- orthorhombic CuAsS2 in Pnma: r²SCAN+rVV10 mean force-constant self-term for Cu 82 N/m, mean force-constant self-term for As 126 N/m, mean force-constant self-term for S 136 N/m
- monoclinic Ag2Al2Se3S in C2: DFT-r2SCAN mean force-constant self-term for Ag 45 N/m, mean force-constant self-term for Al 176 N/m, mean force-constant self-term for Se 137 N/m, mean force-constant self-term for S 149 N/m
- tetragonal HoCr2Si2 in I4/mmm: DFT-r2SCAN mean force-constant self-term for Ho 124 N/m, mean force-constant self-term for Cr 157 N/m, mean force-constant self-term for Si 176 N/m
- orthorhombic YGe2 in Cmmm: DFT-r2SCAN mean force-constant self-term for Y 100 N/m, mean force-constant self-term for Ge 97 N/m